DFT results

Calculations on Ag4SiSe4 [Cm] with r2SCAN meta-GGA yield an electron effective mass of 0.26 m_e.